First-principles data

1. tetragonal LuPtBi (No. 131): DFT-PBEsol unit-cell volume 147.3 Å³, number of formula units Z 2